First-principles data

| Formula | Space group | Functional | Shortest Hg–neighbor distance in the first coordination shell [Å] | Longest center-to-vertex distance in the Hg coordination polyhedron [Å] |
|---|---|---|---|---|
| monoclinic mercury platinum chloride (HgPtCl$_{6}$) | C2/m | HSE06+D3 | 2.597 | 2.922 |